- Ni3Pa2O8 (C2/m): r2SCAN+U density 8.05 g cm⁻³, energy relative to the most stable decomposition products 128 meV per atom